DFT results

We ran SevenNet-l3i5 (machine-learned potential) on BaRhAgAs2 [#119] and found that its cell volume V is 224.0 Å³ and its number of atoms in the cell is 10.

When Fe2Co3Al [P-3m1] is calculated with r2SCAN, the cell volume V (12 atoms) is 136.7 Å³.